ThRh2Ge2 (I4/mmm)
functional: r2SCAN
bare intraband plasma frequency ħω_p: 3.79 eV
smallest principal value of unscreened ħω_p: 3.19 eV
lowest volume plasmon energy E_p: 15.75 eV
solar absorptance α_s (opaque): 47 %
T_vis of a 10 nm film: 30 %
bandwidth of hyperbolic dispersion: 0.00 eV

Hf-Ag-Zn compound Hf2AgZn6 (P6/mmm)
functional: r2SCAN
bare intraband plasma frequency ħω_p: 4.33 eV
smallest principal value of unscreened ħω_p: 3.47 eV
lowest volume plasmon energy E_p: 14.63 eV
quasi-static Q_LSPR (−ε_1/ε_2) at 633 nm: 0.02
solar absorptance α_s (opaque): 42 %
T_vis of a 10 nm film: 24 %